DFT results

Formula & Symmetry & System & Functional & Remark & Result \\
\hline
C₂₀H₆F₁₀N₂ & P1̄ & - & r²SCAN+rVV10 & - & E_hull 364 meV atom⁻¹; E_coh 5.36 eV/atom; crystallographic density Dx 1.94 g/cm^3 \\
Ba0.65Sr0.35MoO4 & I41/a & random alloy & HSE06 & - & computed SOC-corrected band gap 5.45 eV; computed bowing parameter b of the energy gap 0.07 eV \\
LiFe₆Ge₅ & R3̄m & - & r2SCAN & - & iron 3d occupation number per atom 6.8; centroid of the occupied Fe 3d PDOS (EF = 0) -2.88 eV; germanium 4s occupation number per atom 1.5; centroid of the occupied Ge 4s PDOS (EF = 0) -9.35 eV; germanium 4p occupation number per atom 3.1; centroid of the occupied Ge 4p PDOS (EF = 0) -4.05 eV \\
Mg₂Ru₁₂P₇ & P6̄ & - & r2SCAN & - & average Bader charge of Mg 1.61 e; average Bader charge of Ru -0.11 e; average Bader charge of P -0.27 e \\
Rb₂CuCl₄ & Cmce & - & HSE06+D3 & - & polycrystalline shear modulus G 8.35 GPa; Young's modulus of a randomly oriented polycrystal 22.1 GPa; Poisson's ratio (polycrystalline average) 0.325; c11 51.4 GPa; c12 13.1 GPa; c13 13.2 GPa \\
FrLiCdTe₂ & I4̄m2 & - & r²SCAN+rVV10 & - & ΔHf -1.04 eV/atom \\
Ti₂Ge & P6₃/mmc & - & r²SCAN+rVV10 & - & largest atomic magnetic moment 0.39 Bohr magnetons; Js 0.00 T; modulus of the electron spin polarization P(EF) 0.00 %; magnetic energy difference ΔE = E_other − EFM (lowest-energy other order) -6 meV per magnetic atom \\
fcc Y & - & - & r2SCAN & - & small-sphere absorption in water over the 400–700 nm range 23 μm²/μm³; small-sphere absorption in water over the 700–1350 nm range 6.4 μm²/μm³ \\
NiRh₂Ir & P4mm & - & r2SCAN & - & Ni 3d projected DOS at the Fermi level (states/eV per Ni atom) 1.04; Rh 4d projected DOS at the Fermi level (states/eV per Rh atom) 1.02; Ir 5d projected DOS at the Fermi level (states/eV per Ir atom) 0.84 \\
LiAl₅S₈ & F4̄3m & - & r2SCAN & - & cell volume per atom 17.9 Å³/atom \\
Cs₂NiGeBr₆ & Fm3̄m & - & r²SCAN+U+rVV10 & - & E_hull 40 meV atom⁻¹; crystallographic density Dx 4.77 g/cm^3 \\
L21 ScPd₂Ga & - & - & r2SCAN & - & shear elastic modulus 35.3 GPa; Young's modulus 97.7 GPa; Poisson ratio (ν) 0.39; crystallographic density Dx 8.55 g/cm^3; inverse volume compressibility 142 GPa; AU 1.5 \\
FeSc2TiO6 & P1 & - & r²SCAN+U and HSE06 & - & low-frequency dielectric constant 21.0 \\
DyWB4 & Pbam & - & HSE06 & 4f levels left out & computed electronic band gap 0.38 eV \\
BaV₂O₂F₈ & P1̄ & - & r²SCAN+rVV10 & - & barium 5p occupation number per atom 6.0; occupied Ba 5p band center relative to the valence band maximum -8.58 eV; vanadium 3d occupation number per atom 2.7; occupied V 3d band center relative to the valence band maximum -2.85 eV; oxygen 2p occupation number per atom 4.4; occupied O 2p band center relative to the valence band maximum -1.12 eV \\
Mg₂Cd₂TeSe₃ & C2 & - & HSEsol & - & computed electronic band gap 2.29 eV \\